Computed values

| formula | symmetry | system | lab value | functional | result |
|---|---|---|---|---|---|
| Zr-Ni compound Zr5Ni3 | P4/mmm | in the Ti5Ni3 lattice | - | r²SCAN | lowest optical phonon at the zone centre (negative if imaginary) 62.21 cm⁻¹ |
| antiperovskite Mg3NBi | - | under 5 GPa pressure | - | r²SCAN | lowest optical phonon at the zone centre (negative if imaginary) 156.6 cm⁻¹; mean lattice thermal conductivity at 300 K 9.095 W/(m K); mean lattice thermal conductivity at 300 K with a single isotope of each element 9.335 W/(m K) |
| CsScH2P2O8 | P21/c | - | - | r²SCAN | lowest optical phonon at the zone centre (negative if imaginary) 36.57 cm⁻¹; mean electronic relative permittivity 2.720; long-wavelength refractive index (mean over directions) 1.649 |
| Ga2IClBr4 | P1 | - | - | PET-OMat-S+D3(BJ) (machine-learned potential) | lowest optical phonon at the zone centre (negative if imaginary) 54.40 cm⁻¹ |
| lithium gallium scandium oxide Li2GaScO4 | P2/m | - | - | r²SCAN | lowest optical phonon at the zone centre (negative if imaginary) 124.5 cm⁻¹; mean electronic relative permittivity 3.717; long-wavelength refractive index (mean over directions) 1.928 |
| Ba4SbICl4 | Cm | +1.5% uniaxial strain along [010], other dimensions held | - | GGA-PBEsol | lowest optical phonon at the zone centre (negative if imaginary) 37.62 cm⁻¹; mean electronic relative permittivity 4.310; long-wavelength refractive index (mean over directions) 2.076 |
| AlIn3N3P | Cm | - | - | PET-OMat-S (machine-learned potential) | lowest optical phonon at the zone centre (negative if imaginary) 98.83 cm⁻¹ |
| Rh-Ir compound Rh3Ir | Pm-3m | +3% axial strain in the [001] direction | - | HSE | lowest optical phonon at the zone centre (negative if imaginary) 149.8 cm⁻¹ |
| Y-Ru-Co compound Y2RuCo3 | R-3m | - | - | HISS | lowest optical phonon at the zone centre (negative if imaginary) 108.1 cm⁻¹ |
| scandium titanium tin nitride Sc3TiSn2N2 | P3m1 | - | - | MACE-MPA-0 (machine-learned potential) | lowest optical phonon at the zone centre (negative if imaginary) 60.76 cm⁻¹ |
| lutetium indium oxide LuInO3 | P21/m | in the LuYO3 lattice | - | GGA-PBEsol | lowest optical phonon at the zone centre (negative if imaginary) 84.56 cm⁻¹; mean electronic relative permittivity 4.282; long-wavelength refractive index (mean over directions) 2.069 |
| Sc4Se3STe2 | C2 | - | - | GGA-PBEsol | lowest optical phonon at the zone centre (negative if imaginary) 26.00 cm⁻¹ |
| rubidium sodium telluride RbNa3Te2 | P-3m1 | in the RbAg3Te2 lattice | - | HSE | lowest optical phonon at the zone centre (negative if imaginary) -109.6 cm⁻¹ |
| InAl3P3As | P3m1 | - | - | GGA-PBEsol | lowest optical phonon at the zone centre (negative if imaginary) 53.71 cm⁻¹ |
| ε-Bi2O3 | Pccn | +3% biaxial strain in the (100) plane | unstrained Bi2O3 (P21/c): refractive index = 2.45 (at 589 nm) | r²SCAN | lowest optical phonon at the zone centre (negative if imaginary) 22.05 cm⁻¹; mean electronic relative permittivity 5.066; long-wavelength refractive index (mean over directions) 2.251 |
| In3SbTe2 | Immm | in the Sc3SbTe2 lattice | - | GGA-PBEsol | lowest optical phonon at the zone centre (negative if imaginary) 38.24 cm⁻¹ |
| calcium rhenium fluoride CaReF6 | R-3 | biaxially strained by +2% in the (11-20) plane | - | HSE | lowest optical phonon at the zone centre (negative if imaginary) 23.36 cm⁻¹ |
| Sr-Ru-Pt compound Sr8RuPt3 | Pm-3m | - | - | GGA-PBEsol | lowest optical phonon at the zone centre (negative if imaginary) -28.25 cm⁻¹ |
| Sc-Rh compound ScRh3 | P63/mmc | - | - | HSE | lowest optical phonon at the zone centre (negative if imaginary) 109.4 cm⁻¹ |
| TePBr | P3m1 | - | - | rev-vdW-DF2 | lowest optical phonon at the zone centre (negative if imaginary) 81.98 cm⁻¹; mean lattice thermal conductivity at 300 K 4.290 W/(m K); lattice thermal conductivity across the c axis at 300 K 5.748 W/(m K); lattice thermal conductivity along the c axis at 300 K 1.374 W/(m K); mean lattice thermal conductivity at 300 K with a single isotope of each element 4.352 W/(m K) |
| In4NAs3 | Amm2 | biaxially strained by -1.5% in the (001) plane | - | MACE-MPA-0 (machine-learned potential) | lowest optical phonon at the zone centre (negative if imaginary) 43.39 cm⁻¹ |
| ZrPd3Au2 | Cmmm | - | - | EAM (force field) | lowest optical phonon at the zone centre (negative if imaginary) 77.99 cm⁻¹ |
| Hg2Zn2SSe3 | P3m1 | - | - | r²SCAN | lowest optical phonon at the zone centre (negative if imaginary) 22.27 cm⁻¹ |
| Ti-V-Ni-Pd compound Ti5VNiPd | Pmm2 | biaxially strained by +3% in the (100) plane | - | r²SCAN | lowest optical phonon at the zone centre (negative if imaginary) 135.1 cm⁻¹ |